Calculated properties

- ScTi₃Ag₄ (space group I4mm): SOGGA11 average DOS within approximately ±0.2 eV of the Fermi level 0.764 states/eV per atom
- Mn₅SbAs₄ (space group Immm): LDA average DOS within approximately ±0.2 eV of the Fermi level 0.419 states/eV per atom, spin polarisation near the Fermi level 28.79 %, largest atomic spin magnetic moment 4.151 μB
- HfSnSe2Te2 (space group P3m1), at 1.5 GPa: rMS-RPBEl average DOS within approximately ±0.2 eV of the Fermi level 0.200 states/eV per atom
- A15 Mo₃Si: rMS-RPBEl (remark: doubtful) average DOS within approximately ±0.2 eV of the Fermi level 0.485 states/eV per atom
- Ru2CuAl3 (space group P3m1): r2SCAN+D3(BJ)-ATM+SOC average DOS within approximately ±0.2 eV of the Fermi level 0.536 states/eV per atom
- YGaSi2 (space group P4/mmm): PBEsol+SOC average DOS within approximately ±0.2 eV of the Fermi level 0.384 states/eV per atom
- Rh3Cu (space group P4/mmm), on the lattice of Ag3Cu: PBEsol average DOS within approximately ±0.2 eV of the Fermi level 1.262 states/eV per atom
- Au₂AgSi (space group R-3m): LDA average DOS within approximately ±0.2 eV of the Fermi level 0.319 states/eV per atom, mean Fermi velocity ⟨v_F⟩ 9.164 10⁵ m/s